With HSE06 hybrid DFT, we obtain for As$_{3}$Rh$_{4}$ (Pnma) a bulk modulus calculated with the HSE06 hybrid functional of 198 GPa, a shear modulus (HSE06) of 70 GPa and a Young's modulus E from the HSE06 hybrid functional of 188 GPa.

Calculations on Magnéli phase V5O9 (P-1) with HSE06 hybrid DFT yield a bulk modulus calculated with the HSE06 hybrid functional of 193 GPa, a shear modulus (HSE06) of 95 GPa and a Young's modulus E from the HSE06 hybrid functional of 246 GPa.